{"compound": "CaTi2SnO6", "space_group": "P2_1/m", "method": "r2SCAN with the gap of HSE06, with independent particles", "633 nm k value of the film": 0.01, "film refractive index at 633 nm": 2.72}